DFT results

r2SCAN+rVV10 gives C₈H₆Cl₂CuN₂ [C2/m] a Pugh ratio (K/G) of 2.46, a v_l of 4.02 km/s, a shear sound velocity of 2.07 km/s, an average acoustic velocity of 2.31 km/s, a characteristic Debye temperature Θ of 312 K and a minimum lattice thermal conductivity of 0.93 W m-1 K-1.
DFT (r2SCAN) predicts that Zr₂Ti₃Nb₂ [C2/m] (remark: metallic, and in good metals electrons carry most of the heat) has a Pugh ratio (K/G) of 5.72, a v_l of 4.56 km/s, a shear sound velocity of 1.72 km/s, an average acoustic velocity of 1.95 km/s, a characteristic Debye temperature Θ of 217 K and a minimum lattice thermal conductivity of 0.62 W m-1 K-1.